First-principles data

crystal  symmetry  case  theory  remark  result
ZnAl2S4  Fd-3m  interstitial S, in the growth that favours it most  r2SCAN with HSE06 band edges  -  formation energy at the VBM for charge state -2 9.95 eV
Ag5 Ba2 La1 S6  C2/m, no. 12  La vacancy, Δμ at the growth limit of lowest defect ΔHf  r2SCAN with HSE06 band edges  further charges may be stable  formation energy at the VBM for charge state +1 1.91 eV; formation energy at the VBM for charge state 0 2.77 eV; formation energy at the VBM for charge state -1 3.09 eV; formation energy at the VBM for charge state -3 4.11 eV
As4 Ca3 Ge2  P2₁/c, no. 14  As vacancy, crystallographic site 4e at (0.0, 0.56, 0.75), synthesis conditions most favoring the defect  r2SCAN with HSE06 band edges  further charges may be stable  formation energy at the VBM for charge state +1 0.61 eV; formation energy at the VBM for charge state 0 1.79 eV
O5 Si1 Y2  P2₁/c, no. 14  Si self-interstitial, Δμ at the growth limit of lowest defect ΔHf  r2SCAN with HSE06 band edges  further charges may be stable  formation energy at the VBM for charge state +4 -10.31 eV; formation energy at the VBM for charge state +3 -6.27 eV; formation energy at the VBM for charge state +2 -3.69 eV; formation energy at the VBM for charge state +1 1.68 eV; formation energy at the VBM for charge state 0 6.50 eV; formation energy at the VBM for charge state -1 11.06 eV
smithsonite (ZnCO3)  R-3c  Mg on Zn's site, in the growth that favours it most  r2SCAN with HSE06 band edges  -  formation energy at the VBM for charge state 0 -0.09 eV
B6 O13 Zn4  I-43m, no. 217  Si-for-B substitution, Δμ at the growth limit of lowest defect ΔHf  r2SCAN with HSE06 band edges  -  formation energy at the VBM for charge state +1 -2.63 eV; formation energy at the VBM for charge state -1 7.45 eV
ordered Mg₀.₅Zn₀.₅Se  R3m, no. 160  Zn vacancy, Δμ at the growth limit of lowest defect ΔHf  r2SCAN+rVV10 with HSE06 band edges  -  formation energy at the VBM for charge state +2 1.37 eV; formation energy at the VBM for charge state 0 2.62 eV; formation energy at the VBM for charge state -1 2.94 eV; formation energy at the VBM for charge state -2 4.52 eV
ordered MgTe₀.₅Se₀.₅  Cm, no. 8  Se self-interstitial, Δμ at the growth limit of lowest defect ΔHf  r2SCAN+rVV10 with HSE06 band edges  -  formation energy at the VBM for charge state 0 2.19 eV; formation energy at the VBM for charge state -1 4.41 eV; formation energy at the VBM for charge state -2 6.73 eV
Ge1 Te4 Y4  C2/m, no. 12  Y self-interstitial, Δμ at the growth limit of lowest defect ΔHf  r2SCAN+rVV10 with HSE06 band edges  further charges may be stable; Its formation energy is below zero at every Fermi level, so either the crystal takes up this defect in bulk, or a competing phase that would limit it isn't listed  formation energy at the VBM for charge state +3 -1.09 eV; formation energy at the VBM for charge state +2 -0.99 eV; formation energy at the VBM for charge state +1 -0.84 eV; formation energy at the VBM for charge state 0 -0.68 eV
La2YRhO6  P21/c  Mg on La's site, in the growth that favours it most  r2SCAN with HSE06 band edges  -  formation energy at the VBM for charge state -1 2.90 eV
As1 Cd1 Ge1 P1  I2₁2₁2₁, no. 24  In-for-Cd substitution, Δμ at the growth limit of lowest defect ΔHf  r2SCAN with HSE06 band edges  -  formation energy at the VBM for charge state +1 -0.32 eV; formation energy at the VBM for charge state 0 0.72 eV
Ba1 Cu2 F2 Se2 Sr1  P4mm, no. 99  Se vacancy, under growth conditions most conducive to the defect, on the 1a site at (0, 0, 0.5)  r2SCAN with HSE06 band edges  -  formation energy at the VBM for charge state +2 1.36 eV; formation energy at the VBM for charge state +1 2.31 eV; formation energy at the VBM for charge state 0 2.35 eV; formation energy at the VBM for charge state -1 4.68 eV; formation energy at the VBM for charge state -2 7.09 eV
sulvanite (Cu₃VS₄)  -  F-for-S substitution, Δμ at the growth limit of lowest defect ΔHf  r2SCAN with HSE06 band edges  -  formation energy at the VBM for charge state +1 1.00 eV; formation energy at the VBM for charge state 0 1.83 eV; formation energy at the VBM for charge state -1 3.58 eV
Bi2 O6 Se1  Ccce, no. 68  La-for-Bi substitution, Δμ from equilibrium with the host's decomposition products  r2SCAN with HSE06 band edges  -  formation energy at the VBM for charge state +3 -1.34 eV
stannite Ag₂CdGeSe₄  I-42m, no. 121  H interstitial, Δμ at the growth limit of lowest defect ΔHf  r2SCAN+rVV10 with HSE06 band edges  -  formation energy at the VBM for charge state +1 0.78 eV; formation energy at the VBM for charge state 0 1.64 eV; formation energy at the VBM for charge state -1 2.66 eV
As2 La1 O2 Y1 Zn2  P4mm, no. 99  Mg-for-La substitution, Δμ at the growth limit of lowest defect ΔHf  r2SCAN with HSE06 band edges  -  formation energy at the VBM for charge state 0 1.32 eV; formation energy at the VBM for charge state -1 1.33 eV